Calculated properties

Cs3KAuCl3 (P4/mmm); DFT (PBEsol); cell volume (Z = 1) 320.2 Å³; volume per atom 40.02 Å³
Hf4AuC2S (P-6m2); optB88-vdW; conventional cell volume (Z = 1) 125.7 Å³; volume per atom 15.72 Å³
CGeSi6 (#160); PET-MAD-S 1.6 (machine-learned potential); volume of the conventional unit cell (hexagonal axes, 24 atoms) 422.2 Å³; volume per atom 17.59 Å³
Al2BP3 (#156); DFT (LDA); cell volume (Z = 1) 102.7 Å³; volume per atom 17.12 Å³
IrCoCuAl3 (#99); DFT (r2SCAN); conventional cell volume (Z = 1) 75.63 Å³
ilmenite-type MgGeO3; DFT (PBE); unit cell volume (hexagonal axes) 302.2 Å³; number of atoms in the cell 30
RuMn3Te8 (R-3); DFT (PBEsol); unit cell volume (hexagonal axes, Z = 3) 763.8 Å³
BaSrZrSnO6 (#216); LAK; volume of the unit cell (40 atoms) 577.5 Å³
Ce2GeO2 (I4/mmm); DFT (r2SCAN); volume of the conventional unit cell 194.8 Å³; number of atoms in the cell 10
MoSb2O6 (#41); DFT (r2SCAN); unit cell volume (Z = 4) 517.7 Å³; volume per atom 14.38 Å³
Li2MgZnTi12N16 (P4/mmm); DFT (r2SCAN); unit-cell volume 297.6 Å³; number of formula units Z 1
PdIn2SiSe6 (#144); DFT (r2SCAN); unit cell volume (Z = 3) 821.1 Å³
CaFe2O4-type SrIn2O4; DFT (r2SCAN); volume of the unit cell 372.1 Å³; number of atoms in the cell 28
AgTiTe2 (#8); DFT (r2SCAN); cell volume 209.7 Å³; number of atoms in the cell 8; volume per atom 26.21 Å³
W3MoS8 (#187); GFN1-xTB (tight binding) (remark: doubtful: it relaxed to a cell whose proportions differ from the given one's by over 8%); volume of the conventional unit cell 205.7 Å³; number of formula units Z 1
SrSiC3 (#191); DFT (r2SCAN); unit cell volume 149.3 Å³; number of formula units Z 2; volume per atom 14.93 Å³
RbPbF3 (Pnma); DFT (LDA); unit cell volume (20 atoms) 387.2 Å³
IrGe (#166); DFT (r2SCAN); cell volume (hexagonal axes, 12 atoms) 201.1 Å³; volume per atom 16.76 Å³
GaAl3O6 (Pm); DFT (PBE); unit cell volume (10 atoms) 97.03 Å³
ZnGeO3 (#2); r²SCAN+D3(BJ); unit cell volume 133.3 Å³; number of atoms in the cell 10
Y2LuScO6 (P-6m2); hybrid DFT (HSE06); volume of the unit cell 140.6 Å³; number of formula units Z 1
SnGeSe2 (#31); DFT (LDA); volume of the conventional unit cell 185.8 Å³; number of formula units Z 2
ordered Sn0.5Ge0.5 (#156); GFN1-xTB (tight binding); conventional cell volume 343.4 Å³; number of atoms in the cell 12
1T-PtSe2 (#164); DFT (LDA); cell volume V 57.49 Å³; number of atoms in the cell 3
Zr2P2O (#12); DFT (PBEsol); unit cell volume (20 atoms) 362.1 Å³
B5N3PAs (#44); DFT (r2SCAN); volume of the unit cell 166.8 Å³; number of atoms in the cell 20
RuCu2Al (#164); RPBE; cell volume V 54.60 Å³; number of formula units Z 1
CaMgF4 (#123); DFT (PBEsol); unit-cell volume 70.07 Å³; number of formula units Z 1
CsAu (Cmcm); vdW-DF-cx; volume of the unit cell (Z = 4) 297.2 Å³
BaHfAs2O8 (#12); hybrid DFT (HSE06); unit-cell volume 387.1 Å³; number of atoms in the cell 24
PbSnSSe (#160); PET-OMAD-S (machine-learned potential); unit-cell volume (hexagonal axes, 12 atoms) 311.8 Å³; volume per atom 25.98 Å³
C2H8Cl2N4Te2Zn (P-1); r²SCAN+D3(BJ); conventional cell volume (38 atoms) 595.6 Å³; volume per atom 15.67 Å³